Na₂InAlSeS₃ (P1) was studied in r2SCAN+SOC, where its energy of mixing from Na2InAlSe4 and Na2InAlS4 in the I-4 structure equals 1.154 meV/atom.